First-principles data

Task: estimate the r²SCAN result for intermetallic La2Mg4CoCu (Amm2, #38).
Answer: Fermi-level DOS projected onto La 5d orbitals (per eV per La atom) 0.82, Fermi-level DOS projected onto La 4f orbitals (per eV per La atom) 0.086, Fermi-level DOS projected onto Co 3d orbitals (per eV per Co atom) 0.65 and Fermi-level DOS projected onto Cu 3d orbitals (per eV per Cu atom) 0.051

Q: What does r²SCAN give for Ba2PtZn (Amm2)?
A: The Fermi-level DOS projected onto Ba 5d orbitals (per eV per Ba atom) is 0.85, the Fermi-level DOS projected onto Pt 5d orbitals (per eV per Pt atom) is 0.12 and the Fermi-level DOS projected onto Zn 3d orbitals (per eV per Zn atom) is 0.008.

Q: What does r²SCAN give for URhSb (F-43m)?
A: The Fermi-level DOS projected onto U 6d orbitals (per eV per U atom) is 0.044, the Fermi-level DOS projected onto U 5f orbitals (per eV per U atom) is 0.61, the Fermi-level DOS projected onto Rh 4d orbitals (per eV per Rh atom) is 0.031, the Fermi-level DOS projected onto Sb 5s orbitals (per eV per Sb atom) is 0.00 and the Fermi-level DOS projected onto Sb 5p orbitals (per eV per Sb atom) is 0.011.

Q: What does r²SCAN give for intermetallic Y6CuAl5 (Cmmm, #65)?
A: The Fermi-level DOS projected onto Y 4d orbitals (per eV per Y atom) is 0.61, the Fermi-level DOS projected onto Cu 3d orbitals (per eV per Cu atom) is 0.19 and the Fermi-level DOS projected onto Al 3p orbitals (per eV per Al atom) is 0.20.

Task: estimate the r²SCAN result for intermetallic NbFeNi14 (P4/mmm, #123).
Answer: Fermi-level DOS projected onto Nb 4d orbitals (per eV per Nb atom) 0.56, Fermi-level DOS projected onto Fe 3d orbitals (per eV per Fe atom) 0.41 and Fermi-level DOS projected onto Ni 3d orbitals (per eV per Ni atom) 1.16

Q: What does r2SCAN+U give for MgCr4O8 (R-3m)?
A: The Fermi-level DOS projected onto Cr 3d orbitals (per eV per Cr atom) is 0.26 and the Fermi-level DOS projected onto O 2p orbitals (per eV per O atom) is 0.088.

Task: estimate the r2SCAN+rVV10 result for SrTi8S16 (P-3m1).
Answer: Fermi-level DOS projected onto Sr 4d orbitals (per eV per Sr atom) 0.065, Fermi-level DOS projected onto Ti 3d orbitals (per eV per Ti atom) 1.06 and Fermi-level DOS projected onto S 3p orbitals (per eV per S atom) 0.10

Q: What does r²SCAN give for intermetallic Nb6MoPt (Pm-3, #200)?
A: The Fermi-level DOS projected onto Nb 4d orbitals (per eV per Nb atom) is 0.96, the Fermi-level DOS projected onto Mo 4d orbitals (per eV per Mo atom) is 0.84 and the Fermi-level DOS projected onto Pt 5d orbitals (per eV per Pt atom) is 0.42.